According to r2SCAN+rVV10, As substituting for Te (9-fold site) in WSnS2Te2 in Cm (1 in 12) (remark: doubtful: the cells may differ in a second way, such as a distortion that only some of them made, so their differences needn't come from the stated change) has an energy of substitution of 0.09 eV.